{"formula": "NbF₅ (niobium fluoride)", "sg": "C2/m", "xc": "HSE06", "remark": "it relaxed far from the starting structure", "conventional cell volume [Å³]": 921.6, "number of atoms in the cell": 48, "volume per atom [Å³]": 19.20}
{"formula": "YNi₂Ga intermetallic", "sg": "Pmma", "xc": "r2SCAN", "cell volume [Å³]": 128.2, "number of formula units Z": 2}
{"formula": "Tb₂CoAl₄Ge₂ (terbium cobalt aluminum germanide)", "sg": "I4/mmm", "xc": "r2SCAN", "unit cell volume [Å³]": 329.8, "number of atoms in the cell": 18}
{"formula": "wurtzite GaN", "sg": "P63mc", "xc": "PBE", "conventional cell volume [Å³]": 48.60, "number of atoms in the cell": 4, "volume per atom [Å³]": 12.15}
{"formula": "EuCo2Ge2", "sg": "I4/mmm", "xc": "SevenNet-0 (machine-learned potential)", "unit-cell volume [Å³]": 168.6, "number of atoms in the cell": 10}
{"formula": "alpha-ZrSi", "sg": "Pnma", "xc": "revTPSS", "volume of the unit cell [Å³]": 139.1, "number of atoms in the cell": 8, "volume per atom [Å³]": 17.39}
{"formula": "TiS₂ (titanium sulfide)", "sg": "P3̄m1", "xc": "HSE06+D3", "cell volume V (3 atoms) [Å³]": 53.61}
{"formula": "Ag₂ZnPbSe₄ (silver zinc lead selenide)", "sg": "I4̄", "xc": "PBEsol", "conventional cell volume (16 atoms) [Å³]": 421.7}
{"formula": "Ba₃SiS₄O", "sg": "R3m", "xc": "PBEsol+U", "unit cell volume (hexagonal axes, 27 atoms) [Å³]": 729.5}
{"formula": "HfZrS₂ (hafnium zirconium sulfide)", "sg": "R3̄m", "xc": "r2SCAN+rVV10", "cell volume V (hexagonal axes) [Å³]": 207.6, "number of formula units Z": 3}
{"formula": "B₉C₂N₉", "sg": "R3m", "xc": "r2SCAN", "volume of the unit cell (hexagonal axes, Z = 3) [Å³]": 352.2}
{"formula": "Sr₂P₂Se₆", "sg": "R3̄", "xc": "r2SCAN+rVV10", "cell volume V (hexagonal axes) [Å³]": 841.5, "number of atoms in the cell": 30, "volume per atom [Å³]": 28.05}
{"formula": "La3ZnGa2", "sg": "P-3m1", "xc": "r2SCAN", "unit cell volume (12 atoms) [Å³]": 321.8}
{"formula": "HfZr₂Au₃Ag₃Zn₃", "sg": "Imm2", "xc": "PET-OMat-S (machine-learned potential)", "unit-cell volume (24 atoms) [Å³]": 430.3}
{"formula": "CaScCu₂Pb₂ intermetallic", "sg": "P3̄m1", "xc": "LDA", "unit cell volume (6 atoms) [Å³]": 124.1}
{"formula": "PbZnSSe", "sg": "R3m", "xc": "WC", "unit cell volume (hexagonal axes) [Å³]": 321.8, "number of formula units Z": 3}
{"formula": "ordered CrP₀.₅As₀.₅", "sg": "Pmn2₁", "xc": "MACE-MPA-0 (machine-learned potential)", "cell volume V [Å³]": 107.6, "number of atoms in the cell": 8}
{"formula": "Ru2FeNiAl4", "sg": "P4mm", "xc": "PET-OMat-S (machine-learned potential)", "unit-cell volume [Å³]": 102.4, "number of formula units Z": 1, "volume per atom [Å³]": 12.80}
{"formula": "CuNi₂Sn intermetallic", "sg": "P4/mmm", "xc": "PBEsol", "unit-cell volume [Å³]": 51.29, "number of atoms in the cell": 4}
{"formula": "Ta₅Ga₂C₃ (tantalum gallium carbide)", "sg": "R3̄m", "xc": "PBEsol", "unit cell volume (hexagonal axes) [Å³]": 400.5, "number of formula units Z": 3}
{"formula": "W2TiMoSe8", "sg": "Pmm2", "xc": "PBE+D3(BJ)", "unit-cell volume (Z = 1) [Å³]": 239.9}
{"formula": "Ni₅Ir intermetallic", "sg": "C2/m", "xc": "PBEsol", "unit cell volume [Å³]": 132.8, "number of formula units Z": 2}
{"formula": "RhSn", "sg": "P63/mmc", "xc": "PET-OMAD-S (machine-learned potential)", "cell volume (4 atoms) [Å³]": 74.77}
{"formula": "MnHgSe₂ (manganese mercury selenide)", "sg": "R3̄m", "xc": "PBEsol", "volume of the conventional unit cell (hexagonal axes) [Å³]": 257.9, "number of atoms in the cell": 12}
{"formula": "Ba(IO3)2·H2O", "sg": "C2/c", "xc": "revPBE", "volume of the conventional unit cell [Å³]": 844.8, "number of atoms in the cell": 48}
{"formula": "Pb₃Hg₃Se₅Te", "sg": "P3m1", "xc": "PBEsol", "volume of the unit cell [Å³]": 412.9, "number of atoms in the cell": 12}
{"formula": "YPu₂I₆ (yttrium plutonium iodide)", "sg": "C2/m", "xc": "r2SCAN+rVV10", "unit cell volume (Z = 2) [Å³]": 681.8}
{"formula": "C₉H₁₆DyNaO₉", "sg": "P1̄", "xc": "r2SCAN+rVV10", "cell volume [Å³]": 666.0, "number of formula units Z": 2}
{"formula": "Mo2PtNi", "sg": "Pmmm", "xc": "r2SCAN", "volume of the unit cell [Å³]": 56.61, "number of atoms in the cell": 4}
{"formula": "Mn₂CoBi₃S₆ (manganese cobalt bismuth sulfide)", "sg": "C2/m", "xc": "HISS", "remark": "doubtful", "cell volume [Å³]": 520.2, "number of atoms in the cell": 24}
{"formula": "Li₂MgMn₂O₆ (lithium magnesium manganese oxide)", "sg": "C222₁", "xc": "r2SCAN", "unit cell volume (Z = 4) [Å³]": 422.0}
{"formula": "ZrTiAl₄ intermetallic", "sg": "F4̄3m", "xc": "r2SCAN", "volume of the conventional unit cell [Å³]": 402.0, "number of formula units Z": 4}